Calculated properties

HSE06 run on PbCl2-type BaBrCl [Pnma] finished: computed smallest valence-to-conduction band separation at the same k-point = 6.03 eV, computed Eg^SOC = 5.88 eV
r2SCAN run on La2Pt8As [Amm2] finished: width of the photon-energy range with hyperbolic dispersion = 0.00 eV, average interband contribution to Im(ε) in the 800–2500 nm range = 44
HSE06 + spin-orbit coupling run on BaLaAuTe2Se [Cmcm], hole transport finished: thermopower at 600 K for a doping level of 1e+18 cm⁻³ = 513 μV K⁻¹, thermopower at 600 K for a doping level of 1e+19 cm⁻³ = 320 μV K⁻¹, thermopower at 600 K for a doping level of 1e+20 cm⁻³ = 161 μV K⁻¹, thermopower at 600 K for a doping level of 1e+21 cm⁻³ = 58 μV K⁻¹
r²SCAN with HSE06 band edges run on Ag2PO3F [C2/c], Fe on the Ag site, 4e site, x = 0, y = 0.03, z = 0.25, in the growth limit that most favours the defect (remark: further charges may be stable) finished: formation energy ΔEf with the Fermi level at the center of the bandgap = 2.02 eV
HSE06 run on HfZrO4 [Pc], Al–Ta defect pair (Al_Zr–Ta_Hf), chemically ordered alloy finished: (+1/0) defect level above the top of the valence band = 0.89 eV, (+1/0) defect level below the bottom of the conduction band = 4.69 eV, (0/−1) defect level above the top of the valence band = 4.91 eV, (0/−1) defect level below the bottom of the conduction band = 0.67 eV, (−1/−2) defect level above the top of the valence band = 5.16 eV, (−1/−2) defect level below the bottom of the conduction band = 0.42 eV
r²SCAN+U shifted to the HSE06 gap run on FeInGaO4 [Imma] finished: index of refraction for a-polarized light (589 nm) = 2.06, RI at 589 nm (along b) = 2.08, refractive index nc at 589 nm = 2.07
PBEsol run on Rb2LiScF6 [Fm-3m] (remark: without LO-TO splitting) finished: highest-frequency Γ mode without LO–TO splitting = 493 cm-1
PET-OMat-S (machine-learned potential) run on SrPb5Se6 [C2/m] finished: bulk modulus = 47 GPa
r2SCAN run on LaMgPt4 [F-43m] finished: absorption cross section per unit volume of a small sphere in water from 400 to 700 nm = 16 μm²/μm³, absorption cross section per unit volume of a small sphere in water from 700 to 1350 nm = 5.1 μm²/μm³
r2SCAN run on IrCuZn [C2/m] finished: ρλ product along the least favorable axis = 20.2 ×10⁻¹⁶ Ω m²
r2SCAN run on Ge3O4 [P42/mbc] finished: E_hull = 100 meV atom⁻¹, cohesive energy (E_coh) = 4.74 eV/atom, mass density = 5.13 g/cm^3
r2SCAN run on Mg4SnSb [P4/mmm] finished: shortest Mg–Sn distance = 2.91 Å, shortest Mg–Sb distance = 2.98 Å